DFT results

* MgAgAl₂ (Cmcm, orthorhombic): r²SCAN Ag–Al nearest-neighbor distance 2.63 Å, Mg–Ag nearest-neighbor distance 2.72 Å
* Li4OsH6 (R-3c): r²SCAN electron band mass 0.78 m₀
* Tb2FeSi2 (C2/m): r²SCAN (ρλ)_max (worst transport axis) 76.1 ×10⁻¹⁶ Ω m²
* 1T-PdSe₂ (P3̄m1, trigonal), Sn substitutional on Pd, on 1 of 9 sublattice sites: r²SCAN (remark: doubtful: it includes the strain energy of another functional's geometry) substitution energy E_sub 0.02 eV
* CrTiWO6 (P42nm), at 600 K: r2SCAN+U frequency ω at which the normalized cumulative κ_L reaches 50% 66 cm^-1, frequency ω at which the normalized cumulative κ_L reaches 90% 234 cm^-1
* TiGeTe₄ (Cmc2₁, orthorhombic): r2SCAN+rVV10 shifted to the HSE06 gap real part of the refractive index for E ∥ a at 589 nm 4.14, n (E ∥ b, λ = 589 nm) 3.86, c-axis refractive index at 589 nm 5.05
* NiFe(BO₃)₂ (R3̄, rhombohedral): HSE calculated single-spin-channel band gap 3.42 eV
* BaAu2O4 (I41/a), +2.4% uniaxial strain along [001]: r2SCAN+D3(BJ)-ATM low-frequency dielectric constant 10.2
* Bi₂FeO₅ (P2₁, monoclinic): r2SCAN+U+rVV10 (remark: the magnetic order is undecided) largest local moment 3.76 μB, saturation magnetisation μ_0M_s 0.14 T, Fermi-level spin polarization magnitude 94 %, ferromagnetic stabilization energy relative to the lowest competing magnetic order -54.2 meV per magnetic atom
* La₂ScVS₆ (P2₁/c, monoclinic): r2SCAN shifted to the HSE06 gap calculated excess of the optical onset over the energy gap 0.05 eV, E_onset (direct absorption, α = 10/μm) 1.93 eV, direct absorption coefficient at 589 nm 11 per μm, ideal PCE at 0.5 μm absorber thickness (direct transitions only) 27.6 %
* LaNi₄Bi₁₂ (Im3̄, cubic): r2SCAN+rVV10 bulk modulus 72 GPa
* Pd₉Au₂Zn (P4/mmm, tetragonal): GGA-PBEsol density of electronic states g(E) within roughly 0.4 eV on either side of the Fermi level 1.058 states/eV per atom
* NiCuZn₂ (Fm3̄m, cubic): r²SCAN ε_1 at 633 nm -7.9, imaginary dielectric function ε_2(633 nm) 7.0
* (H₃O)SO₃Cl (Pnma, orthorhombic): r2SCAN+rVV10 hydrogen 1s occupation number per atom 0.4, H 1s-band center vs. VBM (occupied states) -8.27 eV, sulfur 3p occupation number per atom 1.4, S 3p-band center vs. VBM (occupied states) -5.87 eV, chlorine 3p occupation number per atom 5.2, Cl 3p-band center vs. VBM (occupied states) -1.35 eV
* Ca₂HfFeO₆ (Fm3̄m, cubic): DFT-LDA magnetic moment per atom 0.20 Bohr magnetons per atom
* full-Heusler Fe₂CrSi: r²SCAN formation energy from the elements -0.07 eV atom⁻¹